When Mg<sub>3</sub>Cd<sub>2</sub>S<sub>2</sub>Te<sub>3</sub> (R3m) is calculated with rSCAN, the unit cell volume (hexagonal axes) is 898.0 Å³, the number of formula units Z is 3 and the volume per atom is 29.93 Å³. When ScO<sub>4</sub>N (Cmme) is calculated with rev-vdW-DF2, the unit cell volume is 318.7 Å³ and the number of formula units Z is 4. We ran r2SCAN meta-GGA on LiTeO<sub>2</sub>Br (P2<sub>1</sub>/m) and found that its unit cell volume is 174.9 Å³, its number of formula units Z is 2 and its volume per atom is 17.49 Å³. When TiHfO<sub>4</sub> (P-4m2) is calculated with DFT (PBE), the unit cell volume (6 atoms) is 63.92 Å³. We ran SevenNet-0 (machine-learned potential) on Pd6AlIn (Fm-3m) and found that its unit cell volume (32 atoms) is 505.0 Å³. When ZnPt<sub>2</sub>Rh (C2/m) is calculated with HSE06 hybrid DFT, the unit cell volume (8 atoms) is 114.1 Å³. We ran DFT (PBEsol) on Zr2GeSiO8 (Imm2) and found that its unit cell volume is 256.6 Å³ and its number of formula units Z is 2. When CoTi (Pnma) is calculated with BEEF-vdW, the unit cell volume (Z = 4) is 106.8 Å³. When Fe<sub>2</sub>EuSi<sub>2</sub> (I4/mmm) is calculated with r2SCAN meta-GGA (remark: doubtful: it relaxed to a cell whose proportions differ from the given one's by over 8%), the unit cell volume (Z = 2) is 161.3 Å³ and the volume per atom is 16.13 Å³. We ran r2SCAN+rVV10 on Be<sub>4</sub>MgS<sub>5</sub> (P2<sub>1</sub>) and found that its unit cell volume (Z = 2) is 315.4 Å³. When galena (PbS) (Fm-3m) is calculated with r2SCAN+rVV10, the unit cell volume is 209.9 Å³, the number of atoms in the cell is 8 and the volume per atom is 26.24 Å³. We ran PET-OMat-S (machine-learned potential) on FeCeGe<sub>3</sub> (I4mm) and found that its unit cell volume is 183.2 Å³ and its number of formula units Z is 2. We ran DFT (PBEsol) on TlAuPd<sub>2</sub> (P4<sub>2</sub>/mmc) and found that its unit cell volume is 271.0 Å³ and its number of formula units Z is 4. We ran HSE12 on CuNiRuTa (Pmmm) and found that its unit cell volume (Z = 1) is 52.43 Å³. We ran r2SCAN meta-GGA on BaO<sub>6</sub>H<sub>4</sub> (P1) and found that its unit cell volume (Z = 2) is 233.4 Å³. We ran DFT (PBE) on Hf2TiSe6 (Immm) and found that its unit cell volume (18 atoms) is 408.0 Å³. When PdNiSrSi (P-3m1) is calculated with r2SCAN meta-GGA, the unit cell volume is 158.2 Å³ and the number of atoms in the cell is 8. We ran r2SCAN+rVV10 on BaNH (P4/nmm) and found that its unit cell volume is 108.7 Å³ and its number of atoms in the cell is 6. When Cu<sub>4</sub>MgS<sub>5</sub> (I-4) is calculated with PET-MAD-S 1.6 (machine-learned potential), the unit cell volume is 363.9 Å³ and the number of atoms in the cell is 20. We ran r2SCAN meta-GGA on Ga<sub>3</sub>Ir (Cmcm) and found that its unit cell volume (Z = 4) is 257.0 Å³. When In2GaAlSbAs2P (Cm) is calculated with r2SCAN+D3(BJ), the unit cell volume is 416.3 Å³, the number of formula units Z is 2 and the volume per atom is 26.02 Å³. When Ba3MnTi2O8 (P-3m1) is calculated with r2SCAN+U, the unit cell volume is 222.2 Å³ and the number of atoms in the cell is 14. When V<sub>2</sub>TaN<sub>3</sub> (P31m) is calculated with HSE06 hybrid DFT, the unit cell volume is 133.7 Å³ and the number of atoms in the cell is 12. When Pb2ZrNbO6 (R3m) is calculated with rSCAN, the unit cell volume (hexagonal axes, 30 atoms) is 425.2 Å³ and the volume per atom is 14.17 Å³.